Task: estimate the r2SCAN+rVV10 result for tetragonal Ca3In4N2 [I4/mmm, No. 139].
Answer: volume of the conventional unit cell 376.9 Å³ and number of formula units Z 2

Q: What does PET-OMat-S (machine-learned potential) give for monoclinic CoPt5 [C2/m, No. 12]?
A: The cell volume (Z = 2) is 179.8 Å³.

Task: estimate the SevenNet-0 (machine-learned potential) result for rhombohedral KTlCl2 [R-3m, No. 166].
Answer: volume of the unit cell (hexagonal axes) 402.5 Å³ and number of formula units Z 3

Task: estimate the PET-OMat-S (machine-learned potential) result for CdCu6In [P-6m2].
Answer: unit cell volume 113.1 Å³, number of formula units Z 1 and volume per atom 14.13 Å³

Q: What does r2SCAN+rVV10 give for triclinic C17H15ClO5 [P-1, No. 2]?
A: The unit cell volume is 723.5 Å³ and the number of formula units Z is 2.

Task: estimate the PBEsol result for rhombohedral Ti2Cr3Mo [R-3m, No. 166].
Answer: unit cell volume (hexagonal axes, Z = 3) 249.4 Å³ and volume per atom 13.85 Å³

Task: estimate the r²SCAN result for hexagonal Co3Ir [P63/mmc, No. 194].
Answer: cell volume 94.24 Å³ and number of atoms in the cell 8

Task: estimate the r2SCAN+rVV10 result for hexagonal ThIr3Sn2 [P6/mmm, No. 191].
Answer: conventional cell volume (Z = 1) 118.0 Å³

Task: estimate the rev-vdW-DF2 result for rhombohedral CaAgTeBr [R-3m, No. 166].
Answer: volume of the unit cell (hexagonal axes, 24 atoms) 700.9 Å³

Task: estimate the PET-OMat-S (machine-learned potential) result for rhombohedral Zn3InAlS6 [R3, No. 146].
Answer: conventional cell volume (hexagonal axes, 33 atoms) 731.0 Å³

Task: estimate the HSE06 result for CSi3 [Pmmn].
Answer: conventional cell volume (Z = 2) 117.9 Å³

Task: estimate the SevenNet-l3i5 (machine-learned potential) result for trigonal In3Al2GaAs3Sb3 [P31m, No. 157].
Answer: cell volume 357.7 Å³ and number of formula units Z 1

Q: What does r²SCAN give for CuMgAuO2 [Cccm]?
A: The cell volume V (20 atoms) is 355.2 Å³.

Task: estimate the r²SCAN result for monoclinic Co2RhTe6 [C2/m, No. 12].
Answer: conventional cell volume 410.4 Å³ and number of formula units Z 2

Task: estimate the PET-MAD-S 1.6 (machine-learned potential) result for MoPtAl2 [P4/mmm] (remark: doubtful: it relaxed to a cell whose proportions differ from the given one's by over 8%).
Answer: volume of the unit cell 58.68 Å³, number of formula units Z 1 and volume per atom 14.67 Å³

Task: estimate the HSE06+D3 result for alpha-germanium selenide [Pnma, No. 62].
Answer: cell volume V 185.9 Å³ and number of atoms in the cell 8